DFT (r2SCAN) run on trigonal CsBiW2O8 in No. 147 finished: net magnetic moment per f.u. = 0.00 μB